Compound  Space group  Case  Functional  Remark  Work function [eV]
RePt4  I4/m  (231) surface  r²SCAN  -  5.34
barium copper silicide BaCuSi  P2_13, no. 198  (1 0 0) slab  r²SCAN  -  2.86
Zr-Ti-Ag compound Zr2TiAg  P4/mmm, no. 123  (1 0 0) slab, terminated by TiAg over 2 Zr  r²SCAN  -  3.65
scandium sulfide Sc5S6  C2/m, no. 12  (1 0 -1) slab  r²SCAN  -  3.19
manganese vanadium sulfide Mn2VS4  C2/m, no. 12  (0 0 1) slab, film 15.6 angstroms in thickness  PBEsol  -  5.18
WMoS2Se2  -  Sb substituting for Se (next to 2 Mo and 1 W) in a sheet, 1 in 12  r²SCAN  doubtful  6.03
pyrite-type lithium superoxide(0 0 1) slab  -  film 4.8 angstroms in thickness  HSE06  -  5.74
ordered Ta0.5Nb0.5C(1 0 0) slab  I4_1/amd, no. 141  -  r²SCAN  -  3.59
hafnium nickel silicide HfNiSi3  Cmmm, no. 65  (1 0 0) slab, film 5.8 angstroms in thickness  PBEsol  -  4.72
YMgTl  P-62m  (11-21) surface, ending in 2 Tl over 2 Y  r²SCAN  -  3.95
Mo-Ir-Pd compound MoIrPd  P2/m, no. 10  (0 0 1) slab  r²SCAN  -  4.78
La-Rh-Au compound La2RhAu  Amm2, no. 38  (0 0 1) slab, terminated by Au over La  r²SCAN  -  3.35
Mo-Rh-Ni compound Mo2RhNi  I4/mmm, no. 139  (1 0 0) slab, film 7.5 angstroms in thickness  PBEsol  -  4.47
Ba-Sr compound Ba5Sr4  I4/mmm, no. 139  (1 0 0) slab, terminated by Sr over 2 Ba and BaSr2  r²SCAN  -  2.42
La-Zn-In-Al compound LaZn2InAl  I-4m2, no. 119  (0 0 1) slab, terminated by La over Zn  r²SCAN  -  2.36
indium iridium oxide InIrO4  P2_1/c, no. 14  (0 0 1) slab, terminated by O over O and InIr  r²SCAN  -  5.92
Er-Ru-Ir compound Er2RuIr  Fm-3m, no. 225  (1 1 1) slab  r²SCAN  -  3.50
Sr2CoGeO6  P4/mmm  (111) surface  r²SCAN  -  5.93
Mn-Pd-Zn compound MnPd2Zn  Pmma, no. 51  (1 1 0) slab  r²SCAN  -  4.33
Mn-Zn compound MnZn3  P6_3/mmc, no. 194  (10-10) slab  r²SCAN  -  4.39
HfTiPd2Cu2In2  P-4m2  (101) surface, ending in 2 In over 2 Pd  r²SCAN  -  4.17
L12 TaRh3(1 1 0) slab  -  terminated by TaRh over 2 Rh  r²SCAN  -  4.10
scandium zirconium nitride ScZr4N4  I4/m, no. 87  (0 0 1) slab  r²SCAN  -  2.60
C3 Hf4 O1(1 1 0) slab  Cmmm, no. 65  terminated by a half layer of CO over 2 Hf  r²SCAN  -  4.86